DFT-r2SCAN gives the 193Ir Mössbauer resonance in monoclinic Ti2RhIrSb2 (#6) a ⟨δ⟩ relative to Ir metal of 0.59 mm/s. r2SCAN with spin–orbit coupling gives CB electrons in orthorhombic Mg2CdZn2Se5 (#44) a (PF/τ)_max (300 K) of 1.6 ×10¹⁰ W/(m K² s), a (PF/τ)_max (600 K) of 4.5 ×10¹⁰ W/(m K² s) and a (PF/τ)_max (900 K) of 7.9 ×10¹⁰ W/(m K² s). DD-RSH-CAM predicts that Sn_In in rhombohedral Y2ScInS6 (#146) has an E(+1/0) - E_VBM of 1.99 eV, an E_CBM - E(+1/0) of 1.09 eV, an E(0/−1) - E_VBM of 2.00 eV and an E_CBM - E(0/−1) of 1.09 eV. DFT-HSE06 predicts that a (001)-oriented surface of double perovskite strontium yttrium tantalate (terminated by 2 O over YTa, from the bulk band edges) has a surface EA of 1.10 eV.